First-principles data

Calculations on BiSc2MoO8 (space group Cmmm) with r²SCAN yield a Fermi-level DOS projected onto Bi 6s orbitals (per eV per Bi atom) of 0.30, a Fermi-level DOS projected onto Bi 6p orbitals (per eV per Bi atom) of 0.022, a Fermi-level DOS projected onto Sc 3d orbitals (per eV per Sc atom) of 0.034, a Fermi-level DOS projected onto Mo 4d orbitals (per eV per Mo atom) of 0.36 and a Fermi-level DOS projected onto O 2p orbitals (per eV per O atom) of 0.10.